Calculated properties

When arsenic dioxide (C2/c, #15) is calculated with DFT (PBEsol), the unit cell volume (Z = 8) is 251.0 Å³.
We ran r2SCAN meta-GGA on Ir2MnRh (I4/mmm, #139) and found that its unit cell volume (8 atoms) is 110.9 Å³ and its volume per atom is 13.86 Å³.
When EuSiZn (P63/mmc, #194) is calculated with PBEsol+U, the unit cell volume (Z = 2) is 132.5 Å³.
When LiMnS4Sn (Imma, #74) is calculated with r2SCAN meta-GGA, the unit cell volume (28 atoms) is 565.0 Å³.
We ran vdW-DF-cx on copper aluminum telluride (I-42d, #122) and found that its unit cell volume (16 atoms) is 435.4 Å³.
When Hf2ScZr2 (C2/m, #12) is calculated with r2SCAN+rVV10, the unit cell volume (Z = 2) is 227.6 Å³.
We ran revPBE on CsLiNbO6Ta (R3m, #160) and found that its unit cell volume (hexagonal axes) is 440.0 Å³ and its number of formula units Z is 3.
We ran DFT (PBEsol) on gallia (C2/c, #15) and found that its unit cell volume (Z = 4) is 260.1 Å³.
When FHfKO2 (P4/mmm, #123) is calculated with HSE06 hybrid DFT, the unit cell volume (5 atoms) is 71.60 Å³.
When InSnI3 (C2/m) is calculated with PET-MAD-S 1.6 (machine-learned potential), the unit cell volume is 840.3 Å³, the number of formula units Z is 4 and the volume per atom is 42.01 Å³.
When InLi2Ru (F-43m, #216) is calculated with HSE12, the unit cell volume (16 atoms) is 242.6 Å³ and the volume per atom is 15.16 Å³.
We ran DFT-LDA on SiSn (P63mc, #186) and found that its unit cell volume is 105.4 Å³ and its number of atoms in the cell is 4.
We ran r2SCAN meta-GGA on potassium azide (P2/m, #10) and found that its unit cell volume is 67.88 Å³ and its number of atoms in the cell is 4.
We ran PET-OMAD-S+D3(BJ) (machine-learned potential) on CsLiS (P63/mmc, #194) and found that its unit cell volume is 150.0 Å³ and its number of atoms in the cell is 6.
When AgMo (P-6m2, #187) is calculated with SevenNet-l3i5 (machine-learned potential), the unit cell volume (Z = 1) is 33.25 Å³ and the volume per atom is 16.63 Å³.
When AgIn3Ni2 (Cmmm, #65) is calculated with DFT (PBEsol), the unit cell volume is 220.4 Å³ and the number of atoms in the cell is 12.